First-principles data

crystal & symmetry & theory & total magnetization per formula unit [μ_B] \\
\hline
AgCuZnSiS$_4$ & I$\bar{4}$ & HSE06 & 0.00 \\
MnF3 & C2/c & r2SCAN+U & 4.0 \\